Q: What does r²SCAN give for Ga₃AlN₄ [#6]?
A: The orientationally averaged static dielectric constant ε(0) is 9.3, the mean polar phonon frequency is 96 meV and the ⟨ħω_ph⟩ is 56 meV.

Task: estimate the r²SCAN result for Y₂HfS₅ [#62].
Answer: orientationally averaged static dielectric constant ε(0) 17.8, mean polar phonon frequency 38 meV and ⟨ħω_ph⟩ 26 meV